HSEsol run on LiS8 (C2/m) finished: computed band gap = 0.0 eV
HSE run on Cr8MgGa (P-1) finished: computed band gap = 0.0 eV
r²SCAN run on ScZr3Sn (P-1, triclinic) finished: computed band gap = 0.0 eV
r2SCAN+U run on Mg2Ni2RhO6 (C2/m) finished: computed band gap = 0.0 eV
r²SCAN run on Na3GaP2O8 (C2/m) finished: computed band gap = 4.9 eV
r2SCAN+rVV10 run on Ba2LaNbO6 (I4/m, tetragonal) finished: computed band gap = 3.6 eV
r2SCAN0 run on Sm2Mn3Sb4S12 (C2/m), on the r2SCAN structure (remark: 4f levels left out) finished: computed band gap = 2.5 eV [expt.: optical gap = 1.5 eV]
HSE06+D3 run on AgHg2GaTe4 (Pmn2_1, orthorhombic) finished: computed band gap = 0.8 eV
HSE run on C5H6O6U (P21/c) finished: computed band gap = 4.7 eV
r2SCANh run on BaSr15In16O40 (P1, triclinic) finished: computed band gap = 2.2 eV
HSE run on YScSn2 (Pm, monoclinic) finished: computed band gap = 0.0 eV
HSE run on La2BiN (P4/nmm, tetragonal) finished: computed band gap = 0.0 eV